We ran r2SCAN on Mg3NiSi3 (C2/m) and found that its position of the reflectivity dip is 610 nm and its reflectance at the dip is 43 %. When NbCo4Al (F-43m) (uniaxially strained by +1.5% along [001]) is calculated with LDA, the volume per atom is 11.5 Å³ per atom.